Calculated properties

When intermetallic Pt3Pd (I4/mmm, tetragonal) is calculated with PBEsol+DMFT, the Sommerfeld coefficient is 18.788 mJ/(mol K²).
When niobium vanadium germanide (NbV2Ge6) (C222, orthorhombic) is calculated with PBEsol+DMFT, the Sommerfeld coefficient is 19.710 mJ/(mol K²).
We ran r2SCAN+rVV10 on BaLaAgTe2S (Cmcm) and found that its phonon entropy at 50 K is 46.2 J/(mol K), its phonon entropy at 100 K is 114.6 J/(mol K), its phonon entropy at 200 K is 206.4 J/(mol K), its phonon entropy at 298 K is 263.4 J/(mol K), its phonon entropy at 600 K is 366.6 J/(mol K) and its phonon entropy at 1000 K is 442.8 J/(mol K).
When lithium protactinium plutonium chloride (Li2PaPuCl8) (P-1, triclinic) is calculated with r2SCAN+U, the formation energy relative to the convex hull is 48 meV per atom, the density of states at the Fermi level is 0.26 per eV per atom, the Sommerfeld constant without mass enhancement is 7.4 mJ/(mol K²), the volumetric mass density is 3.69 g/cm³ and the density of states at the Fermi level with spin-orbit coupling is 0.34 per eV per atom.
We ran r2SCAN+rVV10 on palladium telluride (Pd2Te3) (R-3m, rhombohedral) and found that its formation energy relative to the convex hull is 21 meV per atom, its cohesive energy of the solid is 3.62 eV per atom, its density of states at the Fermi level is 0.35 per eV per atom, its Sommerfeld constant without mass enhancement is 4.15 mJ/(mol K²), its volumetric mass density is 8.39 g/cm³ and its formation energy with SOC is -0.331 eV per atom.
When intermetallic Zr3V2Ga4 (Pnma, orthorhombic) is calculated with r2SCAN, the formation energy relative to the convex hull is 20 meV per atom, the cohesive energy of the solid is 4.76 eV per atom, the density of states at the Fermi level is 0.52 per eV per atom, the Sommerfeld constant without mass enhancement is 11.07 mJ/(mol K²) and the volumetric mass density is 6.91 g/cm³.
When barium lanthanum tantalum oxide (Ba2LaTaO6) (R-3, rhombohedral) is calculated with r2SCAN, the phonon entropy at 50 K is 37 J/(mol K), the phonon entropy at 100 K is 101 J/(mol K), the phonon entropy at 200 K is 208 J/(mol K), the phonon entropy at 298 K is 287 J/(mol K), the phonon entropy at 600 K is 446 J/(mol K) and the phonon entropy at 1000 K is 570 J/(mol K).
When intermetallic DyMn6Sn6 (P6/mmm, hexagonal) is calculated with r2SCAN, the formation energy relative to the convex hull is 4 meV per atom, the density of states at the Fermi level is 0.53 per eV per atom, the Sommerfeld constant without mass enhancement is 16.1 mJ/(mol K²), the volumetric mass density is 7.97 g/cm³, the net magnetisation without the 4f contribution is 0.00 μB per formula unit and the formation energy with SOC is -0.189 eV per atom.
We ran r2SCAN on hafnium rhodium silicide (HfRh5Si) (P4/mmm, tetragonal) and found that its formation energy relative to the convex hull is 63 meV per atom, its cohesive energy of the solid is 6.16 eV per atom, its density of states at the Fermi level is 0.64 per eV per atom, its Sommerfeld constant without mass enhancement is 10.57 mJ/(mol K²), its volumetric mass density is 11.54 g/cm³ and its formation energy with SOC is -0.702 eV per atom.
We ran r2SCAN on marcasite-type NiSe2 (Pnnm) and found that its constant-volume heat capacity (Cv, 50 K) is 20.4 J/(mol K), its constant-volume heat capacity (Cv, 100 K) is 48.9 J/(mol K), its constant-volume heat capacity (Cv, 200 K) is 66.6 J/(mol K), its constant-volume heat capacity (Cv, 298 K) is 70.8 J/(mol K), its constant-volume heat capacity (Cv, 600 K) is 73.8 J/(mol K) and its constant-volume heat capacity (Cv, 1000 K) is 74.4 J/(mol K). In experiments on NiSe2 (Pa-3), the heat capacity is 18.04 cal/(mol K) (298 K).
When intermetallic Sc3Cu6Ga5 (Immm, orthorhombic) is calculated with r2SCAN, the formation energy relative to the convex hull is 3 meV per atom, the cohesive energy of the solid is 3.97 eV per atom, the density of states at the Fermi level is 0.48 per eV per atom, the Sommerfeld constant without mass enhancement is 15.8 mJ/(mol K²) and the volumetric mass density is 6.79 g/cm³.
We ran r2SCAN on intermetallic Zr3Cu3Al2 (P-62m, hexagonal) and found that its formation energy relative to the convex hull is 107 meV per atom, its cohesive energy of the solid is 4.78 eV per atom, its density of states at the Fermi level is 0.80 per eV per atom, its Sommerfeld constant without mass enhancement is 15.12 mJ/(mol K²) and its volumetric mass density is 6.29 g/cm³.
We ran r2SCAN on Mg4P6N12Te (I-43m) and found that its phonon entropy at 50 K is 14 J/(mol K), its phonon entropy at 100 K is 58 J/(mol K), its phonon entropy at 200 K is 175 J/(mol K), its phonon entropy at 298 K is 290 J/(mol K), its phonon entropy at 600 K is 580 J/(mol K) and its phonon entropy at 1000 K is 842 J/(mol K).
When intermetallic Sr2Bi (I4/mmm, tetragonal) is calculated with r2SCAN+rVV10, the formation energy relative to the convex hull is 25 meV per atom, the cohesive energy of the solid is 3.09 eV per atom, the density of states at the Fermi level is 0.29 per eV per atom, the Sommerfeld constant without mass enhancement is 2.07 mJ/(mol K²), the volumetric mass density is 5.49 g/cm³ and the formation energy with SOC is -0.926 eV per atom. When it is measured, the density is 5.75 g/cm³ (La2Sb type, X-ray diffraction).
When intermetallic La2NiZn (P21/m, monoclinic) is calculated with r2SCAN, the formation energy relative to the convex hull is 19 meV per atom, the cohesive energy of the solid is 3.78 eV per atom, the density of states at the Fermi level is 0.69 per eV per atom, the Sommerfeld constant without mass enhancement is 6.52 mJ/(mol K²) and the volumetric mass density is 6.57 g/cm³.
When ZrRhIn (Amm2) is calculated with PBEsol+DMFT, the Sommerfeld coefficient is 6.084 mJ/(mol K²).